Simulation summary

When AlInN6Sc4 [Cmmm, #65] is calculated with DFT-PBE, the unit cell volume (Z = 2) is 271.9 Å³ and the volume per atom is 11.33 Å³.
We ran SevenNet-0 (machine-learned potential) on Al4C5HfZr [R3m, #160] and found that its unit cell volume (hexagonal axes) is 397.6 Å³, its number of formula units Z is 3 and its volume per atom is 12.05 Å³.